## Sr2TaNbO6 (Fm-3m)
mBEEF results
unit cell volume: 526.0 Å³
number of formula units Z: 4
volume per atom: 13.15 Å³

## potassium azide (KN3) (R-3m, No. 166)
PBEsol results
cell volume V (hexagonal axes, Z = 3): 242.2 Å³

## ZnNi2In (P6_3/mmc, No. 194)
PBEsol results
unit cell volume: 111.2 Å³
number of formula units Z: 2

## ZrPtCoAl (F-43m)
HISS results
remark: not the ground state
cell volume V: 250.4 Å³
number of formula units Z: 4

## MgZn3Si3As6S (R3, No. 146)
r²SCANh results
unit cell volume (hexagonal axes): 910.1 Å³
number of atoms in the cell: 42

## Ca3Cu2O4Cl2 (I4/mmm, No. 139)
r2SCAN results
cell volume V (Z = 2): 317.2 Å³

## copper(II) tetrachloroaluminate (CuAl2Cl8) (P2_1/c, No. 14)
r2SCAN results
conventional cell volume: 608.5 Å³
number of formula units Z: 2
volume per atom: 27.66 Å³

## Ba3Gd2P4S16 (Pbcn, No. 60)
HSE06+D3 results
unit-cell volume (Z = 4): 2395 Å³

## In2AlGaSbAs3 (Cm, No. 8)
HSEsol+SOC results
cell volume: 421.5 Å³
number of formula units Z: 2
volume per atom: 26.34 Å³

## RbTlIn2Se2 (P-1, No. 2)
PET-MAD-S 1.6 (machine-learned potential) results
cell volume (12 atoms): 376.0 Å³
volume per atom: 31.34 Å³

## CuCoIrS4 (Imma, No. 74)
r2SCAN results
volume of the conventional unit cell: 449.7 Å³
number of formula units Z: 4
volume per atom: 16.06 Å³

## V2Si (I4/mcm, No. 140)
r2SCAN results
unit cell volume: 157.2 Å³
number of formula units Z: 4

## Ba3In4Bi4 (Immm, No. 71)
r²SCAN+rVV10 results
unit cell volume (Z = 2): 771.5 Å³
volume per atom: 35.07 Å³

## Ga4Sb3As7 (R3, No. 146)
MACE-MPA-0 (machine-learned potential) results
volume of the unit cell (hexagonal axes): 1150 Å³
number of formula units Z: 3
volume per atom: 27.38 Å³

## Hg3GaN (Pm-3m, No. 221)
SevenNet-0 (machine-learned potential) results
unit cell volume (5 atoms): 111.7 Å³

## zirconium tin carbide MAX phase (P6_3/mmc, No. 194)
optB86b-vdW results
volume of the conventional unit cell (8 atoms): 143.2 Å³

## NaMg2B2 (P6_3/mmc, No. 194)
r2SCAN results
cell volume: 158.3 Å³
number of formula units Z: 2

## Zn4Si2O7(OH)2·H2O (Imm2, No. 44)
rev-vdW-DF2 results
unit-cell volume (40 atoms): 467.6 Å³
volume per atom: 11.69 Å³

## cerium ditelluride (CeTe2) (P4/nmm, No. 129)
PBE results
unit cell volume: 187.3 Å³
number of formula units Z: 2

## RbMo3S3 (P6_3/m, No. 176)
r2SCAN results
unit cell volume: 317.1 Å³
number of atoms in the cell: 14

## TiRu4In (F-43m, No. 216)
PET-OMat-S (machine-learned potential) results
volume of the unit cell (24 atoms): 381.1 Å³

## Cu2MgS2 (P-3m1)
r2SCAN results
volume of the conventional unit cell (5 atoms): 77.45 Å³
volume per atom: 15.49 Å³

## Ga2Al2Sb3As (Amm2, No. 38)
PBE results
volume of the unit cell (32 atoms): 908.1 Å³

## Mg3CdO4 (Cmmm)
r2SCAN results
cell volume: 165.6 Å³
number of atoms in the cell: 16